- Mn6Zn2N (#139): r2SCAN meta-GGA (remark: the magnetic order is undecided) net magnetic moment per f.u. 7.4 μ_B
- antifluorite sodium monoxide: r2SCAN meta-GGA net magnetic moment per f.u. 0.00 μ_B
- In4Sn2RuSi2O9 (I4/mmm): r2SCANh net moment per formula unit 0.00 μB
- Sr2CrO3 (#71): DFT (PBEsol) (remark: other calculations of this phase find no net moment) magnetic moment 2.89 μB/formula unit
- hexagonal MnPtGa (P63/mmc): r2SCAN meta-GGA magnetic moment 4.07 μB per formula unit
- zirconium(III) chloride (ZrCl3) (#193): rVV10 net magnetic moment per f.u. 0.00 μ_B
- CuBS2 (#4): r2SCAN meta-GGA net magnetic moment per f.u. 0.00 μ_B
- Cu5PdIrTe7 (R3m): r2SCAN+rVV10 magnetic moment 0.00 μB/formula unit
- Fe6ZrGe4 (#166): r2SCAN meta-GGA (remark: not the ground state) magnetic moment 16.3 μB per formula unit
- BaHgAl (#62): DFT-LDA total spin moment 0.00 μB/formula unit
- TiCo2Si (#225): AM05 magnetic moment 1.81 μB per formula unit
- Sc4P3S (#65): r2SCAN+rVV10 net magnetic moment per f.u. 0.00 μ_B
- BaSnSiS4 (#4): r2SCAN+rVV10 total spin moment 0.00 μB/formula unit
- Ti4CuGaC2 (#187): r2SCAN meta-GGA magnetic moment 0.60 μB per formula unit
- double perovskite Ba2ScTaO6 (Fm-3m): r2SCAN+rVV10 net moment per formula unit 0.00 μB
- Y3N2 (#166): r2SCAN+rVV10 (remark: the magnetic order is undecided) total magnetization 0.17 μB per formula unit